Ta3Mo2Rh (space group No. 65), (010) slab, 13.4 Å thick layer
functional: r2SCAN
mean distance to the nearest neighbour: 2.712 Å
distance between the film's outermost nuclei: 11.10 Å
shortest distance between two atoms: 2.671 Å

SnSe, isolated sheet, biaxial strain ε∥ = +6%
functional: PBEsol
mean distance to the nearest neighbour: 2.673 Å
height between the outermost atoms: 2.675 Å
shortest distance from Se to its first shell of neighbours: 2.673 Å
longest distance from Se to its first shell of neighbours: 3.472 Å

TiAl2 (space group I41/amd), (001) surface, 6.0 Å film
functional: r2SCAN
mean distance to the nearest neighbour: 2.733 Å
distance between the film's outermost nuclei: 4.154 Å
shortest distance between two atoms: 2.698 Å

Na2TlNbO4 (space group No. 121), -3% (001) biaxial strain, out-of-plane dimension fixed
functional: r2SCAN
mean distance to the nearest neighbour: 2.059 Å
shortest distance from Na to its first shell of neighbours: 2.246 Å
longest distance from Na to its first shell of neighbours: 2.246 Å

Ba2WO5 (space group No. 62), under uniaxial strain of +3% in the [001] direction, other dimensions fixed
functional: r2SCAN
mean distance to the nearest neighbour: 2.101 Å
shortest distance from O to its first shell of neighbours: 1.837 Å
longest distance from O to its first shell of neighbours: 2.087 Å

Al2C (space group No. 164), (11-20) slab, 6.2 Å thick layer
functional: r2SCAN
mean distance to the nearest neighbour: 1.996 Å
distance between the film's outermost nuclei: 4.501 Å
shortest distance between two atoms: 1.961 Å

Re3Ir (space group Pm-3m), +2% biaxial strain in the (001) plane, other dimensions held
functional: r2SCAN
mean distance to the nearest neighbour: 2.767 Å
shortest distance from Re to its first shell of neighbours: 2.767 Å
longest distance from Re to its first shell of neighbours: 2.794 Å

Ag3PO4 (space group No. 218), +2.25% (001) biaxial strain, out-of-plane dimension fixed
functional: HSE06
mean distance to the nearest neighbour: 1.877 Å
shortest distance from O to its first shell of neighbours: 1.551 Å
longest distance from O to its first shell of neighbours: 1.551 Å

ZrPd2Al5 (space group I4/mmm), (100) surface, 10.2 Å film
functional: r2SCAN
mean distance to the nearest neighbour: 2.591 Å
distance between the film's outermost nuclei: 8.307 Å
shortest distance between two atoms: 2.476 Å

Ni4InSb (space group No. 12), at the lattice parameters of Ni4AgSb
functional: r2SCAN
mean distance to the nearest neighbour: 2.578 Å
mean distance from the In site to its 12 nearest neighbours: 2.654 Å

Na2AgCl3 (space group No. 71), +2% (001) biaxial strain, out-of-plane dimension fixed
functional: HSE06
mean distance to the nearest neighbour: 2.833 Å
shortest distance from Cl to its first shell of neighbours: 2.830 Å
longest distance from Cl to its first shell of neighbours: 2.877 Å

MnSi2 (space group No. 181), at the lattice parameters of VSi2
functional: r2SCAN
mean distance to the nearest neighbour: 2.479 Å
mean distance from the Mn site to its 10 nearest neighbours: 2.562 Å